When Sr₂Pt₄ZnIn₃ (No. 115) is calculated with DFT (r2SCAN), the permittivity at 633 nm (ε1) is -11 and the permittivity at 633 nm (ε2) is 14.
When LaYPd₂In₄ (No. 38) is calculated with DFT (r2SCAN), the permittivity at 633 nm (ε1) is -0.11 and the permittivity at 633 nm (ε2) is 22.